Compound, Symmetry, Method, Remark, Result
Ag2Li2Pd, R-3m, DFT-r2SCAN, -, "unit cell volume (hexagonal axes, 15 atoms) 231.3 Å³"
AgO3Se, P21/m, r²SCAN+D3(BJ), -, unit cell volume (Z = 2) 139.4 Å³
MgLa2, P4/mmm, PET-OMat-S (machine-learned potential), -, unit cell volume 201.0 Å³; number of formula units Z 2
Al3C3Ta2Zr4, C2/c, DFT-r2SCAN, -, unit cell volume 773.8 Å³; number of atoms in the cell 48
RbFeCl4, Pnma, r²SCAN+U+rVV10, -, unit cell volume 713.3 Å³; number of formula units Z 4; volume per atom 29.72 Å³
Ba2BiO5Rb, Immm, DFT-PBEsol, -, unit cell volume 337.5 Å³; number of formula units Z 2; volume per atom 18.75 Å³
Cr4TaTi, F-43m, revTPSS, -, unit cell volume 316.2 Å³; number of atoms in the cell 24; volume per atom 13.17 Å³
BaLu4O9Sr2, R3, DFT-r2SCAN, -, unit cell volume (hexagonal axes) 746.0 Å³; number of formula units Z 3
B2NZr2, R-3m, DFT-r2SCAN, -, unit cell volume (hexagonal axes) 165.4 Å³; number of atoms in the cell 15; volume per atom 11.03 Å³
CrLiMnO4, Imma, DFT-PBE, -, unit cell volume 277.2 Å³; number of atoms in the cell 28
1T-RhTe2, P-3m1, DFT-r2SCAN, -, unit cell volume 74.16 Å³; number of atoms in the cell 3
BBe2N, R-3m, DFT-r2SCAN, -, "unit cell volume (hexagonal axes, Z = 6) 176.2 Å³"
AlFe3, Immm, DFT-r2SCAN, doubtful: it relaxed to a cell whose proportions differ from the given one's by over 8%, unit cell volume 97.04 Å³; number of atoms in the cell 8; volume per atom 12.13 Å³
BeMg4S3Te2, R3m, SevenNet-l3i5 (machine-learned potential), -, "unit cell volume (hexagonal axes, 30 atoms) 760.5 Å³; volume per atom 25.35 Å³"
AlBa2Ca, P4mm, DFT-HSE06, -, unit cell volume (Z = 1) 179.4 Å³
LiP9SiZn5, Pnma, DFT-r2SCAN, -, unit cell volume (64 atoms) 1172 Å³
Ni3Ru3TiW, P-4m2, PET-OMat-S (machine-learned potential), -, unit cell volume 104.6 Å³; number of atoms in the cell 8
BaBrO6Rh, P312, DFT-r2SCAN, doubtful: two programs disagree under PBEsol, unit cell volume (Z = 1) 131.1 Å³
B2CuTi2, Cmmm, r²SCAN+SOC, -, unit cell volume (10 atoms) 107.6 Å³
CdSe, Fm-3m, DFT-HSE06, -, unit cell volume (8 atoms) 183.8 Å³
Cs4BaCaCl4IBr3, Amm2, DFT-r2SCAN, -, unit cell volume 1193 Å³; number of formula units Z 2
FeGeN2, P63/mmc, DFT-r2SCAN, -, unit cell volume (Z = 2) 81.53 Å³
O6SrV2, C2/m, SevenNet-l3i5 (machine-learned potential), -, unit cell volume (18 atoms) 244.2 Å³; volume per atom 13.57 Å³
AlAs4Ga3, P3m1, PBE+D3, -, unit cell volume 189.8 Å³; number of formula units Z 1